Computed values

| Formula | Symmetry | Functional | Remark | Result |
|---|---|---|---|---|
| Fe₅Al₂Si | Fmmm | PET-OMat-S (machine-learned potential) | - | unit cell volume 357.1 Å³; number of formula units Z 4; volume per atom 11.16 Å³ |
| defect chalcopyrite ZnGa2S4 | I-4 | r²SCAN+D3 | - | unit cell volume (14 atoms) 287.4 Å³; volume per atom 20.53 Å³ |
| CsAu₂F₇ | C2/c | PBEsol | - | volume of the unit cell 769.7 Å³; number of atoms in the cell 40 |
| CaLu₂O₄ | Pnma | r2SCAN | - | cell volume 367.6 Å³; number of formula units Z 4 |
| Pt₅Cu₇ | C2/m | PBEsol | - | unit cell volume (Z = 2) 313.1 Å³ |
| CaPt₂Al₂ | I4/mmm | r2SCAN | - | unit cell volume 187.1 Å³; number of atoms in the cell 10 |
| Na₂Be₂PAs | P6̄m2 | PBEsol | - | unit cell volume 106.2 Å³; number of atoms in the cell 6 |
| Nb₃₆RhSi₂₃ | Pmm2 | r2SCAN | - | volume of the unit cell (60 atoms) 955.2 Å³ |
| MgSe (magnesium selenide) | P6₃mc | r²SCAN+D4 | - | cell volume (20 atoms) 520.7 Å³ |
| Ca₂CrN₃ | P1̄ | r2SCAN | - | volume of the unit cell 162.8 Å³; number of atoms in the cell 12; volume per atom 13.57 Å³ |
| ZrBrCl | Pm | r²SCAN+rVV10 | - | volume of the conventional unit cell 140.5 Å³; number of formula units Z 2 |
| LaV₂Al₂₀ | Fd3̄m | HSE06+D3 | - | cell volume (184 atoms) 2904 Å³ |
| SrCu3Si2 | C2/m | r2SCAN | - | cell volume V 400.3 Å³; number of formula units Z 4 |
| NbPtS₂Te₂ | P1 | rev-vdW-DF2 | doubtful: it relaxed to a cell whose proportions differ from the given one's by over 8% | unit cell volume 135.0 Å³; number of formula units Z 1 |
| Ta₂NbB₆ | R3̄m | r2SCAN | - | volume of the unit cell (hexagonal axes, Z = 3) 258.7 Å³ |
| YScSb | P4/nmm | HSE06 | - | unit cell volume (6 atoms) 152.7 Å³; volume per atom 25.45 Å³ |
| Zn4PbTe5 | R-3m | PBEsol | - | volume of the unit cell (hexagonal axes, 30 atoms) 735.0 Å³; volume per atom 24.50 Å³ |
| GeSi₃ | P6̄m2 | PET-MAD-S 1.6 (machine-learned potential) | - | cell volume 166.2 Å³; number of formula units Z 2 |
| PuZn₂ | Fd3̄m | HSE06 | - | cell volume (24 atoms) 469.3 Å³ |
| Ta₁₆C₈SbAs₇ | P6̄m2 | PBEsol | - | unit-cell volume (Z = 1) 452.2 Å³ |
| TiCo | Pm-3m | PBEsol | - | cell volume V (2 atoms) 25.28 Å³ |
| Ge₃Sn | P3m1 | PBEsol | - | volume of the conventional unit cell (8 atoms) 207.6 Å³ |
| ScTiZr₆ | P6̄m2 | PBEsol | - | volume of the unit cell (8 atoms) 173.9 Å³ |
| AgCu | P4/mmm | PBEsol | - | unit cell volume (Z = 1) 28.05 Å³ |
| Ca2TeSe2 | I4/mmm | PBEsol | - | unit-cell volume 265.3 Å³; number of formula units Z 2 |
| Ni8B | Fm-3m | r2SCAN | - | unit cell volume 369.7 Å³; number of atoms in the cell 36 |
| Al₂SeS | R3m | MACE-MPA-0+D3(BJ) (machine-learned potential) | - | volume of the unit cell (hexagonal axes, 24 atoms) 560.6 Å³; volume per atom 23.36 Å³ |
| In₂TeSe | P6₃mc | LDA | - | conventional cell volume (8 atoms) 245.2 Å³ |
| FePtNi₆ | P4/mmm | PET-OMat-S (machine-learned potential) | - | unit-cell volume (8 atoms) 92.51 Å³ |
| Ba7NiBi2 | Cmc21 | r²SCAN+rVV10 | - | unit cell volume (40 atoms) 1794 Å³; volume per atom 44.85 Å³ |
| V₃SnC₂ | P6₃/mmc | HSE06 | - | cell volume (Z = 2) 138.5 Å³ |
| Zr₆CoZn | I4/mmm | r2SCAN | - | conventional cell volume (Z = 2) 326.9 Å³ |